Simulation summary

Sc<sub>7</sub>N [P6<sub>3</sub>/mmc] was studied in DFT (r2SCAN), where its ρ equals 3.17 g/cm³, its formation energy ΔE<sub>cp</sub> relative to the most competing phases equals 32 meV per atom, its E<sub>coh</sub> per atom equals 4.64 eV per atom and its D(E<sub>F</sub>) equals 0.73 per eV per atom. Th2Ag [I4/mcm] was studied in DFT (r2SCAN), where its density of states at the Fermi level equals 1.24 per eV per atom.